{"compound": "orthorhombic Sr2AsO4Br", "space_group": "Pbcm, orthorhombic", "method": "r2SCAN with spin–orbit coupling", "spin splitting of the valence band [meV]": 0.00, "VB spin-splitting coefficient α [eV Å]": 0.00, "conduction-band spin splitting [meV]": 0.00, "conduction-band spin-splitting coefficient α [eV Å]": 0.00}
{"compound": "Fm-3m NbN(100) on Ia-3 AgSbF6(100), fit 2", "method": "r2SCAN+rVV10", "shortest nearest-neighbor distance across the interface [Å]": 1.97, "dipole potential step across the interface [eV]": -1.81}
{"compound": "orthorhombic Ga3PtRh", "space_group": "Immm, orthorhombic", "method": "r²SCAN", "maximum ρλ over the transport axes [×10⁻¹⁶ Ω m²]": 22.3}
{"compound": "tetragonal GaYLi2Te4", "space_group": "I-4, tetragonal", "method": "GGA-PBEsol", "Hill-averaged shear modulus G_H [GPa]": 5.63, "isotropic Young's modulus in the Voigt–Reuss–Hill (VRH) scheme [GPa]": 15.72, "C11 [GPa]": 29.76, "C12 [GPa]": 21.33, "C13 [GPa]": 23.66}
{"compound": "cubic YDy3O6", "space_group": "Ia-3, cubic", "method": "HSE", "remark": "4f levels left out", "calculated smallest direct band-gap energy E_g,dir [eV]": 5.59, "calculated band gap with SOC [eV]": 5.54}
{"compound": "tetragonal PaRbCs2F8", "space_group": "I-4m2, tetragonal", "method": "r²SCAN", "principal EFG component V_zz at the F site [×10²¹ V/m²]": 5.05, "fluorine electric field gradient (EFG) asymmetry parameter": 0.05}
{"compound": "triclinic Fe2CdTlBr8", "space_group": "P1, triclinic", "method": "r2SCAN+U+rVV10", "shortest Fe–Br bond length [Å]": 2.32, "shortest Cd–Br bond length [Å]": 2.67, "shortest Tl–Br bond length [Å]": 3.16}
{"compound": "Y3MnAlS7", "space_group": "P63", "method": "r²SCAN", "T_CW [K]": -399, "lowest magnon velocity [km/s]": 1.2}
{"compound": "hexagonal ZrHfCSb", "space_group": "P-6m2, hexagonal", "method": "r2SCAN-L", "heat of formation [eV/atom]": -0.84}
{"compound": "trigonal SnCu3Tl2O6", "space_group": "P-3m1, trigonal", "method": "r2SCAN+U+rVV10", "shear modulus G [GPa]": 33, "elastic modulus (E) [GPa]": 82}
{"compound": "monoclinic AgBS2", "space_group": "P2_1, monoclinic", "method": "r²SCAN", "heat of formation [eV/atom]": -0.30}
{"compound": "Cs3Sr2USe6", "space_group": "C2/m", "method": "r2SCAN+rVV10", "average atomic basin volume of cesium from Bader analysis [Å³]": 38.8, "average atomic basin volume of strontium from Bader analysis [Å³]": 19.9, "average atomic basin volume of uranium from Bader analysis [Å³]": 20.0, "average atomic basin volume of selenium from Bader analysis [Å³]": 40.2}
{"compound": "tetragonal IrRuZr6", "space_group": "I4/mmm, tetragonal", "method": "r²SCAN", "average partial charge on zirconium by Bader partitioning [e]": 0.62, "average partial charge on ruthenium by Bader partitioning [e]": -1.55, "average partial charge on iridium by Bader partitioning [e]": -2.14}
{"compound": "Ba12Pt5As", "space_group": "C2/m", "method": "r2SCAN+rVV10", "n(Ba 5p) per atom summed over filled states": 6.0, "DOS-weighted average of E − E_F over occupied Ba 5p states [eV]": -14.17, "n(Pt 5d) per atom summed over filled states": 9.5, "DOS-weighted average of E − E_F over occupied Pt 5d states [eV]": -2.99, "n(As 4s) per atom summed over filled states": 1.8, "DOS-weighted average of E − E_F over occupied As 4s states [eV]": -9.74}
{"compound": "sinoite (disilicon dinitride oxide)", "system": "B_Si–C_N complex", "method": "r²SCAN", "remark": "B_Si–C_N(+2) has rearranged away from the named sites; the host may rearrange around B_Si–C_N(+2); B_Si–C_N can rearrange into a lower defect", "transition level (2+/0) above E_v [eV]": 0.23}
{"compound": "Ba2LuFeO6", "space_group": "Fm-3m", "system": "at 600 K", "method": "r2SCAN+U", "phonon frequency below which 50% of the heat is carried for a grain size of 100 nm [cm^-1]": 77, "phonon frequency below which 90% of the heat is carried for a grain size of 100 nm [cm^-1]": 229}
{"compound": "monoclinic Zn2LiNaI6", "space_group": "Cm, monoclinic", "method": "r2SCAN+D3(BJ)", "mean atomic volume [A^3/atom]": 34.2}
{"compound": "trigonal potassium fluorogermanate", "system": "Ba_K defect", "method": "r2SCAN with HSE06 band edges", "N_unpaired (q = +1)": 0.00, "N_unpaired (q = 0)": 1, "N_unpaired (q = -1)": 0.00}
{"compound": "interface between Al0.7Ta0.3O1.54N0.17 and 4H-SiC", "method": "r2SCAN with hybrid band edges", "remark": "a learned potential made the glass; this method failed a lab check: barrier for electrons", "ΔE_c (insulator minus the semiconductor) [eV]": 0.635}
{"compound": "hexagonal CuNiSr2Sb2", "space_group": "P-6m2, hexagonal", "method": "r²SCAN", "phonon energy at which the cumulative resistivity at 77 K reaches 50% of its total [meV]": 13}
{"compound": "Zr2TiVS8", "space_group": "P-3m1", "method": "SevenNet-0+D3(BJ) (machine-learned potential)", "mean atomic volume [A^3/atom]": 19.4}
{"compound": "monoclinic AuRbSeO2", "space_group": "C2/c, monoclinic", "method": "GGA-PBEsol", "frequency of the lowest Γ-point optical mode (negative values denote imaginary frequencies) [cm^-1]": 21.31, "average high-frequency dielectric constant": 4.260, "n_∞ (orientational average)": 2.064}
{"compound": "rhombohedral Sc3CeK3Se8", "space_group": "R-3m, rhombohedral", "method": "r2SCAN+rVV10", "electron density-of-states effective mass [m0]": 31, "conduction band effective density of states N_c at 300 K [cm⁻³]": 4.3e+21, "energy separation between the two lowest conduction bands [eV]": 0.18, "hole mass [m0]": 1.0, "m*_DOS,h [m0]": 2.4, "N_v at 300 K [cm⁻³]": 9.3e+19}
{"compound": "tetragonal Nb4O5(201) slab", "space_group": "P4_2/nmc, tetragonal", "system": "2 O termination above O, 2 O and Nb", "method": "r²SCAN", "outward displacement of the outermost O atoms relative to the slab centre [Å]": -0.04}